{"formula": "In4N2PAs", "sg": "Pm", "case": "[010], [001] shear strain component = +4.5%", "xc": "GGA-PBEsol", "remark": "without LO-TO splitting", "maximum zone-center phonon frequency (no LO-TO splitting) [1/cm]": 491}
{"formula": "AlB4N3P2", "sg": "R3m", "case": "(0001) in-plane biaxial strain of -3%", "xc": "GGA-PBEsol", "remark": "without LO-TO splitting", "maximum zone-center phonon frequency (no LO-TO splitting) [1/cm]": 1070}